First-principles data

When the (11-20) surface of Ru3Ir3Co (space group R3m) (4.0 Å film) is calculated with PBEsol+DMFT, the electronic heat capacity coefficient γ is 47.418 mJ/(mol K²).